DFT results

At the SCAN+rVV10 level, TaVZr₂Se₈ (space group P-1, triclinic) (remark: another spin order may be lower) shows a net moment of 2.01 μB/formula unit.
According to r²SCAN, CuV₂S₄ (space group F-43m, cubic) has a total magnetic moment per formula unit of 3.00 Bohr magnetons.
According to r²SCAN+U, MgNiP₄O₁₂ (space group C2/c, monoclinic) has a total spin moment of 0.00 μB per formula unit.
At the r²SCAN level, InSnTaO₆ (space group P312, trigonal) shows a magnetic moment per formula unit of 0.00 μB.
At the r²SCAN level, Cs3PbLa4Ta5O21 (space group P1) shows a total magnetic moment per formula unit of 0.00 Bohr magnetons.
According to revTPSS, Pd₄S (tetrapalladium sulfide) (space group P-42₁c, tetragonal) has a net magnetic moment of 0.00 μB/formula unit.
According to r²SCAN+rVV10, Sr₄MgSiTe₂Se (space group P4/nmm, tetragonal) has a total moment μ_tot of 0.00 μB per formula unit.
At the HSE level, Ag₃AsS₃ (silver thioarsenite) (space group C2/c, monoclinic) shows a net magnetic moment of 0.00 μB per formula unit.